First-principles data

formula & symmetry & functional & result \\
\hline
tantalum beryllium boride (Ta3BeB5) & #155 & DFT (r2SCAN) & unit cell volume (hexagonal axes, Z = 3) 251.9 Å³ \\
CHfMoO & #156 & PW91 & unit cell volume (4 atoms) 46.15 Å³ \\
Nb4C2PCl2 & R3m & r2SCAN+rVV10 & volume of the unit cell (hexagonal axes, 27 atoms) 406.6 Å³ \\
ordered Rb0.5Li0.5Br & #71 & hybrid DFT (HSE06) & unit cell volume (16 atoms) 513.7 Å³; volume per atom 32.11 Å³ \\
Y4Sn3Si5 & C2 & DFT (PBEsol) & conventional cell volume (24 atoms) 535.9 Å³; volume per atom 22.33 Å³ \\
Cs2GaSSe4Ta & #12 & r2SCAN+rVV10 & cell volume 1270 Å³; number of formula units Z 4; volume per atom 35.28 Å³ \\
La3CuN3 & P4/mmm & r2SCAN+rVV10 & cell volume V 122.9 Å³; number of formula units Z 1 \\
CdAlSbTe & Pmn21 & r2SCAN+rVV10 & unit cell volume (16 atoms) 506.4 Å³ \\
Sn3TeSeS2 & P-1 & DFT (PBEsol) & unit-cell volume (14 atoms) 381.4 Å³ \\
Ta4CuNiAl4 & Amm2 & HSE12 & cell volume V 304.5 Å³; number of atoms in the cell 20; volume per atom 15.23 Å³ \\
VCo3Zn2 & P4/mmm & DFT (r2SCAN) & unit cell volume (Z = 1) 68.54 Å³ \\
manganese telluride (Mn2Te3) & #193 & DFT (r2SCAN) & cell volume V 259.6 Å³; number of atoms in the cell 10; volume per atom 25.96 Å³ \\
HgInSbSe & #160 & DFT (r2SCAN) & conventional cell volume (hexagonal axes, Z = 3) 392.3 Å³; volume per atom 32.69 Å³ \\
PdGa intermetallic & #221 & PET-MAD-S 1.6 (machine-learned potential) & unit cell volume 28.93 Å³; number of atoms in the cell 2; volume per atom 14.47 Å³ \\
mercury monoxide & #139 & SevenNet-l3i5 (machine-learned potential) & volume of the unit cell (Z = 2) 60.16 Å³ \\
AlS3Si & #12 & DFT (r2SCAN) & unit cell volume 401.2 Å³; number of atoms in the cell 20; volume per atom 20.06 Å³ \\
HfTaCoNi intermetallic & #38 & DFT (PBEsol) & unit cell volume 117.9 Å³; number of formula units Z 2 \\
C4H5N3Se & #2 & rVV10 & volume of the unit cell (26 atoms) 282.8 Å³ \\
AsITe & #12 & r2SCAN+rVV10 & unit cell volume 383.5 Å³; number of formula units Z 4 \\
RhSbF8 & P-1 & r2SCAN+rVV10 & volume of the conventional unit cell (20 atoms) 270.4 Å³; volume per atom 13.52 Å³ \\
silver gold telluride (Ag6AuTe4) & #8 & r2SCAN+rVV10 & unit-cell volume (22 atoms) 517.9 Å³ \\
tin hafnium oxide (SnHfO4) & #31 & DFT (r2SCAN) & unit cell volume 148.0 Å³; number of atoms in the cell 12 \\
Pa2Mo & I4/mmm & DFT (r2SCAN) & cell volume 127.1 Å³; number of atoms in the cell 6 \\
Mg3NCl2I & Pm & rVV10 & unit-cell volume (7 atoms) 166.0 Å³ \\